DFT results

calcite-type GaBO3 / r2SCAN+rVV10 / conventional cell volume (hexagonal axes): 255.3 Å³ / number of atoms in the cell: 30
RuNiSi2 [P21, #4] / PET-OMat-S+D3(BJ) (machine-learned potential) / unit cell volume (Z = 2): 94.87 Å³
AuGaTe2 [I-42d, #122] / vdW-DF3-opt2 / unit cell volume: 488.3 Å³ / number of formula units Z: 4 / volume per atom: 30.52 Å³
Nb4Ga2BC [P-3m1, #164] / PET-OMAD-S (machine-learned potential) / volume of the unit cell (8 atoms): 116.2 Å³ / volume per atom: 14.52 Å³
Ba2ErSbO6 [Fm-3m, #225] / MACE-MPA-0 (machine-learned potential) / unit cell volume (Z = 4): 609.6 Å³ / volume per atom: 15.24 Å³
Au9CdIn2 [P-3m1, #164] / DFT-PBEsol / unit cell volume (12 atoms): 213.3 Å³ / volume per atom: 17.78 Å³
Sn3N4 [P31c, #159] / SevenNet-l3i5 (machine-learned potential) / cell volume: 490.7 Å³ / number of formula units Z: 4 / volume per atom: 17.53 Å³
KGa6 [Pm-3m, #221] / SevenNet-l3i5 (machine-learned potential) / volume of the conventional unit cell (Z = 1): 235.2 Å³
K2PbBiSb [Ima2, #46] / PET-MAD-S 1.6 (machine-learned potential) / unit cell volume (Z = 4): 874.6 Å³ / volume per atom: 43.73 Å³
LiLuO2 [Cm] / DFT (r2SCAN) / cell volume V (40 atoms): 471.2 Å³ / volume per atom: 11.78 Å³
MgHg2SeTe2 [P3m1] / PBE0 / unit cell volume: 196.4 Å³ / number of formula units Z: 1
Sr2GeO4 [Fddd, #70] / MACE-MPA-0 (machine-learned potential) / cell volume V: 932.2 Å³ / number of formula units Z: 8 / volume per atom: 16.65 Å³